First-principles data

TiRh2Ge2 (I4/mmm), biaxially strained by +3% in the (001) plane, cell otherwise fixed / PET-OMat-S (machine-learned potential) / ΔE vs. the undeformed cell: 24.92 meV atom⁻¹ / average in-plane stress (tensile positive): 7.491 GPa
TaNiRh2 (P4/mmm) / DFT (r2SCAN) / d ln μ/d ln V of the magnetic moment μ: 1.70 / K: 265 GPa
chalcopyrite MgSiN2, P = 20 GPa / DFT (r2SCAN) / volume: 9.6 A^3/atom
C16H18N4Na2O12V2 (P-1) / r2SCAN+rVV10 / elastic stiffness C11: 24.5 GPa / elastic stiffness C12: 21.5 GPa / elastic stiffness C13: 7.9 GPa / elastic stiffness C22: 41.1 GPa / elastic stiffness C23: 9.2 GPa / elastic stiffness C33: 28.3 GPa
MgSnN2 (I-42d), interstitial N, μi fixed by the host's decomposition phases / r2SCAN with HSE06 band edges / defect formation energy E^f for a mid-gap Fermi level: 3.08 eV
Ag2ZrTe3 (P2_1/m) / r2SCAN+rVV10 / formation energy: -0.53 eV/atom
Ni9Al3C (P4/mmm) / DFT (r2SCAN) / real permittivity ε′ at 633 nm: -8.0 / Im(ε) at 633 nm: 16
CS2 (P42/mnm) / PBEsol+D3 / calculated smallest direct gap: 2.818 eV
CsSc2Br6 (C2/m) / r2SCAN+rVV10 / bulk modulus B0: 17 GPa
LiPuSn2Se4 (P2/m) / r2SCAN+rVV10 / hole eff. mass (6° from [10−1]): 0.21 m_0 / hole eff. mass (8° from [101]): 0.95 m_0 / m*h,b: 1.6 m_0
K2NiF4-type Ba2SnO4 / hybrid DFT (HSE06) / calculated band gap: 4.37 eV
Ti3VZn2 (P4/mmm) / DFT (r2SCAN) / Zn quadrupolar coupling magnitude: 2.24 MHz / max. NQR freq. (Zn): 0.606 MHz
AsOCl (P2_12_12_1) / hybrid DFT (HSE06) / calculated minimum vertical gap between the valence and conduction bands: 3.79 eV
Na2ZnSiSe4 (I-4), P = 2 GPa / DFT (PBEsol) / volume: 23.3 A^3/atom
Rb2KWS4 (I-42m) / hybrid DFT (HSE06) (remark: doubtful: the cell and its end members may not have kept one structure) / ΔH_mix relative to K3WS4 (I-43m) and Rb3WS4 (I-43m): 0.507 meV atom⁻¹
Ti2Pt2Pd (P4/mbm), substitutional Zn on the Pt site, 1 out of 12 / SevenNet-l3i5 (machine-learned potential) / energy of substitution: 0.82 eV